Formula; Space group; Case; Method; Result; observed
Cs3Sc2PuTe6; C2/m; -; r2SCAN+rVV10; "average atomic basin volume of cesium from Bader analysis 39.3 Å³; average atomic basin volume of scandium from Bader analysis 12.3 Å³; average atomic basin volume of plutonium from Bader analysis 23.4 Å³; average atomic basin volume of tellurium from Bader analysis 46.9 Å³"; -
Mn4GaAl; Cmmm; -1.2% isotropic strain within the (001) plane; DFT-HSE06; average volume per atom 11 Å³ per atom; -
Y5RuIr2; Pbam; Ru-99 Moessbauer spectrometry; DFT-r2SCAN; "chemical isomer shift of Ru relative to ruthenium metal 0.36 mm/s; electric quadrupole interaction parameter eQV_zz for ruthenium -0.68 mm/s; main component V_zz of the EFG tensor at Ru -8.84 ×10²¹ V/m²; Ru-site field-gradient asymmetry parameter 0.56"; -
Cs4RbNaAs2; P-6m2; -; r2SCAN+rVV10; E_f -0.5 eV/atom; -
Mg2B2O5; P-1; -; DFT-r2SCAN; E_f -2.9 eV/atom; -
Sr6Ag5Ga; Immm; -; DFT-r2SCAN; "plasma energy 3.90 eV; √⟨v_F²⟩ 4.96 ×10⁵ m/s; ρ_0 × λ 17.3 ×10⁻¹⁶ Ω m²; lowest plasma frequency ω_p 3.42 eV; ħω_p (max) 4.26 eV; ρλ product along the best axis 14.7 ×10⁻¹⁶ Ω m²"; -
SrGdF5; C2/c; -; DFT-r2SCAN; "effective hole mass m_h parallel to [101] 6.3 m_e; m*_h (17° off [10−1]) 14 m_e"; -
LuInO3; P63cm; -; DFT-r2SCAN; "shear modulus of elasticity 65.3 GPa; tensile modulus 173 GPa; Poisson's ratio 0.33; crystal density 8.29 g/cm3; bulk modulus B 166 GPa; universal anisotropic index 0.14"; density 8.3 g/cm³
CsTh2(PO4)3; C2/c; holes; HSE06 with spin–orbit coupling; "Seebeck coefficient at room temperature and a carrier concentration of 1e+18 cm⁻³ 665 μV K⁻¹; Seebeck coefficient at room temperature and a carrier concentration of 1e+19 cm⁻³ 467 μV K⁻¹; Seebeck coefficient at room temperature and a carrier concentration of 1e+20 cm⁻³ 270 μV K⁻¹; Seebeck coefficient at room temperature and a carrier concentration of 1e+21 cm⁻³ 89 μV K⁻¹"; -
Ti3Ni4Ge2Si2; Immm; -; DFT-r2SCAN; "Re(ε) at 633 nm 3.6; imaginary part of the dielectric function at 633 nm 27"; -
NdOCl; P4/nmm; -; DFT-r2SCAN; "hole effective mass in the ab plane 1.8 m_e; m*_h,∥c 7.5 m_e"; -
MgHg2Te3; Cmc2_1; (100) slab, terminated by HgTe over MgTe, from the bulk band edges; DFT-HSE06; conduction band minimum below the vacuum level 4.5 eV; -